Simulation summary

At the AMSET without the carriers' screening of phonons (r2SCAN's bands fitted to HSE06's, with spin-orbit coupling) level, Mg2VN3 (Cmc21) shows a hole mobility at 900 K (AMSET) of 2 cm²/(V s), a maximum p-type power factor at 900 K from AMSET of 8.7 μW/(cm K²), a p-type Seebeck coefficient S (10¹⁹ cm⁻³, 900 K, AMSET) of 559 μV/K, a dimensionless figure of merit at 900 K, optimized over hole concentration, for an assumed phonon thermal conductivity of 0.60, a hole drift mobility along the second-best axis at T = 900 K from AMSET of 2 cm²/(V s) and a polar optical phonon scattering rate of holes in the pure crystal at 900 K of 328.8 per ps.